{"compound": "B2 InY", "space_group": "Pm-3m", "method": "a learned potential, harmonic, at constant volume, without any electrons' part, on a structure that the potential relaxed and DFT didn't", "lattice specific heat C_v at 298 K (harmonic phonons, ML potential) [J/(mol K)]": 48.6}